Computed values

- Er2Ti2ReSi3 [I4/m]: r2SCAN meta-GGA (remark: 4f moments left out) magnetic moment 0.00 μB per formula unit
- PtTe [R-3m]: optB86b-vdW magnetic moment 0.00 μB per formula unit
- VGa3 [I4/mmm]: DFT (PBE) magnetic moment 0.00 μB per formula unit
- CuRuO4 [P2_1/c]: r2SCAN meta-GGA magnetic moment 0.00 μB per formula unit
- CsHI2 [I4/mcm]: rev-vdW-DF2 magnetic moment 0.00 μB per formula unit
- C7H8CuIN2O [P-1]: r2SCAN+rVV10 magnetic moment 0.00 μB per formula unit
- Fe6Co3Ni [Amm2]: DFT (PBEsol) (remark: another spin order may be lower) magnetic moment 20.74 μB per formula unit
- Ca(OH)2 [C2/c]: r2SCAN+rVV10 magnetic moment 0.00 μB per formula unit